First-principles data

r²SCAN+D3(BJ) run on In4TeSeS2 (Pm) finished: conventional cell volume = 239.2 Å³, number of formula units Z = 1
HSE run on Eu2PdCuP2 (P-6m2) finished: unit cell volume = 125.0 Å³, number of formula units Z = 1